DFT results

YMg4Rh2 (P42/mnm) was studied in r2SCAN, where its hull distance equals 88 meV atom⁻¹, its E_coh per atom equals 3.51 eV atom⁻¹, its electronic density of states at the Fermi level N(E_F) equals 0.52 per eV per atom, its unenhanced Sommerfeld coefficient γ equals 8.54 mJ/(mol K²) and its ρ equals 4.74 g/cm^3.
WPd6Pt2 (C2/m) was studied in r2SCAN, where its hull distance equals 0.0 meV atom⁻¹, its E_coh per atom equals 5.03 eV atom⁻¹, its electronic density of states at the Fermi level N(E_F) equals 0.69 per eV per atom, its unenhanced Sommerfeld coefficient γ equals 14.49 mJ/(mol K²), its ρ equals 14.96 g/cm^3 and its DFT+SOC formation energy equals -0.147 eV atom⁻¹.
Within a learned potential, harmonic, on a structure that the potential relaxed and DFT didn't, Hf4SnC3 (P63/mmc) (element: Hf) is found to have a first phononic band gap edge ratio from a machine-learned interatomic potential (upper/lower, 1 when there is no gap) of 1.96, a zero-point energy from a machine-learned potential of 57.1 meV atom⁻¹, a vibrational contribution to the entropy at T = 298 K (ML potential) of 196.0 J/(mol K), an average vibrational frequency of Hf from a machine-learning potential of 154 cm^-1 and a √⟨u²⟩ per Cartesian direction for Hf at T = 298 K (machine-learned force field) of 0.050 Å.
AgBiSn2Se4 (P2/m) was studied in r2SCAN+rVV10, where its hull distance equals 49 meV atom⁻¹, its E_coh per atom equals 3.29 eV atom⁻¹, its electronic density of states at the Fermi level N(E_F) equals 0.08 per eV per atom, its unenhanced Sommerfeld coefficient γ equals 1.60 mJ/(mol K²), its ρ equals 7.06 g/cm^3 and its DFT+SOC formation energy equals -0.334 eV atom⁻¹.